Simulation summary

Q: What does HSE give for Ta$_2$ZnO$_6$ (P4$_2$/mnm, tetragonal)?
A: The electronic permittivity is 4.69, the refractive index is 2.16, the birefringence is 0.077, the reflectance below the gap is 0.135 and the electronic polarisability is 13.6 Å³ per formula unit.

Task: estimate the r²SCAN result for OsDy$_3$Si$_3$ (C2/m, monoclinic) (remark: 4f moments left out; the magnetic order is undecided).
Answer: magnetic moment 0.07 μB per atom

Q: What does r²SCAN+rVV10 give for BaK$_2$Rb$_3$Br$_6$ (C2/m, monoclinic)?
A: The colour CIELAB (L*) is 19, the colour CIELAB (a*) is -2, the colour CIELAB (b*) is -9 and the colour CIELAB (C*) is 9.

Task: estimate the r²SCAN+SOC result for AlRuCoTa (F$\bar{4}$3m, cubic).
Answer: orbital moments (spins along c, Co) 0.056 μB, orbital moments (spins along c, Ru) 0.006 μB and orbital moments (spins along a, Co) 0.052 μB

Task: estimate the r²SCAN+rVV10 with HSE06 band edges result for YOI/PdS$_2$ bilayer (remark: this method failed a lab check: barrier for holes).
Answer: hole barrier from the lower sheet into the upper 0.683 eV

Q: What does rVV10 give for a nanosheet of Re$_2$SSe$_2$Te (P$\bar{1}$, triclinic) (1-layer slab)?
A: The cleavage energy is 0.43 J/m².

Q: What does HSE06+D3(BJ) give for 1T-SnSe2 (P-3m1)?
A: The computed band gap is 1.32 eV.
In the lab, it shows a band gap of 1.0 eV (CdI2 type (C6), indirect).

Task: estimate the HSE result for In$_2$Sc$_6$BN (P4/mmm, tetragonal) (remark: doubtful: it includes the strain energy of another functional's geometry).
Answer: formation energy -0.91 eV per atom

Q: What does LC-ωPBE give for Y$_2$Se$_3$ (P$\bar{3}$m1, trigonal)?
A: The computed band gap is 6.34 eV.

Q: What does r²SCAN give for ScLi$_2$SbSe$_4$ (P2/m, monoclinic)?
A: The field gradient Vzz (Sc) is -0.25 ×10²¹ V/m², the field gradient's asymmetry (Sc) is 0.75, the quadrupole coupling size (Sc) is 1.30 MHz, the highest NQR line (Sc) is 0.263 MHz, the field gradient Vzz (Sb) is 1.88 ×10²¹ V/m² and the field gradient's asymmetry (Sb) is 0.02.

Q: What does r²SCAN+D3(BJ) give for Mo$_2$TiTaNb$_3$ (R3m, rhombohedral) (1:1 superlattice)?
A: The formation energy is -0.08 eV per atom.

Q: What does r²SCAN+rVV10 give for MgNaSbSe$_3$ (P2$_1$/m, monoclinic)?
A: The mean Bader charge (Na) is 0.85 e, the mean Bader charge (Mg) is 1.67 e, the mean Bader charge (Sb) is 1.07 e and the mean Bader charge (Se) is -1.20 e.

Q: What does r²SCAN give for Zn$_3$STe$_2$ (P3m1, trigonal) (ε_[1$\bar{1}$00] = +0.5%, uniaxial)?
A: The computed band gap is 0.74 eV.

Q: What does r²SCAN give for NiCu$_4$Se$_4$ (I$\bar{4}$2m, tetragonal)?
A: The density is 6.20 g/cm³, the energy above competing phases is 48 meV/atom, the cohesive energy is 3.56 eV/atom and the states at Fermi level is 0.59 per eV per atom.

Task: estimate the r²SCAN+rVV10 result for SnAlInF$_6$ (Cm, monoclinic).
Answer: mean on site force constant (In) 42 N/m, mean on site force constant (Al) 373 N/m, mean on site force constant (Sn) 129 N/m and mean on site force constant (F) 117 N/m

Task: estimate the r²SCAN+rVV10 with HSE06 band edges result for tetragonal Cu$_2$WS$_4$(001) with a vacancy-ordered double perovskite Cs$_2$ZrCl$_6$(100) overlayer.
Answer: valence offset (film less substrate) -0.689 eV and conduction offset (film less substrate) 1.93 eV

Q: What does r²SCAN give for SnCuMg (F$\bar{4}$3m, cubic)?
A: The density is 5.82 g/cm³, the energy above competing phases is -33 meV/atom, the cohesive energy is 3.14 eV/atom and the states at Fermi level is 0.33 per eV per atom.

Task: estimate the r²SCAN+SOC result for p-type transport in pyrite-type SiP$_2$ (remark: The undoped crystal's own electrons and holes change the coefficient by 10 μV/K or more up to 10²¹ per cm³ at 300 K, up to 10²¹ at 600 K and up to 10²¹ at 900 K, and the second set's often at heavier doping and lower temperature too. Those values hang on the overlap, and on giving electrons and holes the same relaxation time. r2SCAN can close a real gap. HSE06 gives these bands no gap).
Answer: highest power factor over relaxation time (300 K) 1.1 ×10¹⁰ W/(m K² s), highest power factor over relaxation time (600 K) 3.8 ×10¹⁰ W/(m K² s) and highest power factor over relaxation time (900 K) 7.5 ×10¹⁰ W/(m K² s)

Q: What does r²SCAN give for the (110) face of RuMgO$_4$ (P2/c, monoclinic) (top layer 4 O, then Mg$_2$Ru$_2$)?
A: The surface energy is 0.71 J/m².

Task: estimate the r²SCAN+SOC result for TlC$_3$H$_2$S (P$\bar{1}$, triclinic).
Answer: undoped conductivity over relaxation time (900 K) 0.00029 ×10¹⁸ per Ω m s

Task: estimate the r²SCAN with HSE06 band edges result for Cr$_\text{Zn}$ in ZnBa$_2$O$_3$ (C2/c, monoclinic).
Answer: emission width at 300 K (hole capture at charge +1) 0.73 eV

Task: estimate the PET-OMat-S (machine-learned potential) result for Cr5S4 (I4/m) (remark: not the ground state).
Answer: lowest optical phonon at the zone centre (negative if imaginary) 155.7 cm⁻¹

Q: What does r²SCAN+rVV10 give for Ba$_5$As$_2$OS (Cmc2$_1$, orthorhombic)?
A: The bulk over shear modulus is 2.09, the longitudinal sound speed is 3.30 km/s, the transverse sound speed is 1.78 km/s, the mean sound speed is 1.99 km/s, the Debye temperature is 186 K and the minimum lattice thermal conductivity is 0.38 W/(m K).

Task: estimate the HSE06+SOC result for anti-K2NiF4-type Bi$_2$Ba$_4$O.
Answer: undoped Seebeck coefficient with scattering by density of states (300 K) -165 μV/K, undoped Seebeck coefficient with scattering by density of states (600 K) -108 μV/K and undoped Seebeck coefficient with scattering by density of states (900 K) -81 μV/K

Task: estimate the r²SCAN result for the (10-17) surface of NaCrSe2 (R-3m).
Answer: surface energy 0.52 J/m²

Q: What does r²SCAN shifted to the HSE06 gap give for lithium niobate-type TiMgO$_3$?
A: The refractive index at 589 nm (across c) is 2.19 and the refractive index at 589 nm (along c) is 2.05.
As measured, TiMgO3 (geikielite, R-3) has a refractive index of 2.33 (at 589 nm, in the basal plane) and a refractive index of 1.95 (single crystal, along c, natural mineral).

Q: What does r²SCAN+rVV10 give for MgBa$_2$SbAs (Cmc2$_1$, orthorhombic) (evaluated at temperature T = 300 K)?
A: The frequency below which heat is carried in 100 nm grains (50%) is 37 cm-1 and the frequency below which heat is carried in 100 nm grains (90%) is 85 cm-1.

Q: What does r²SCAN give for Ca5Ag3 (P63/mcm)?
A: The unscreened plasma energy of free electrons is 3.25 eV, the least unscreened plasma energy over polarisations is 3.17 eV, the lowest plasmon is 4.44 eV, the width of clear window above plasmon is 0.00 eV, the plasmonic quality −ε1/ε2 at 633 nm is 2.1 and the sunlight absorbed by an opaque piece is 24 %.

Q: What does r²SCAN with HSE06 band edges give for C$_\text{N}$ in BaSiN$_2$ (Cmce, orthorhombic) (reduced coordinates (0.25, 0.4, 0.25), position 8e)?
A: The zero phonon line (electron capture at charge 0) is 2.57 eV, the relaxation energy (electron capture at charge 0) is 0.65 eV, the mean phonon energy (electron capture at charge 0) is 71 meV, the lower bound on the Huang Rhys factor (electron capture at charge 0) is 9.1 and the emission peak if radiative (electron capture at charge 0) is 1.92 eV.

Task: estimate the r²SCAN result for Zn$_6$Fe$_2$Mn (C2/m, monoclinic).
Answer: states at the Fermi level per eV per atom of its element (Mn 3d) 0.41, states at the Fermi level per eV per atom of its element (Fe 3d) 0.52 and states at the Fermi level per eV per atom of its element (Zn 3d) 0.007

Task: estimate the r²SCAN result for NiTa$_8$ (I4/mmm, tetragonal).
Answer: nearest neighbours (Ta–Ni) 2.78 Å and nearest neighbours (Ta–Ta) 2.80 Å

Q: What does r²SCAN give for Bi$_2$PtPd$_4$ (C2/m, monoclinic)?
A: The interband ε2 (0.5 eV) is 83, the interband ε2 (0.75 eV) is 63, the interband ε2 (1 eV) is 44, the interband ε2 (1.25 eV) is 31, the interband ε2 (1.5 eV) is 24 and the interband ε2 (2 eV) is 20.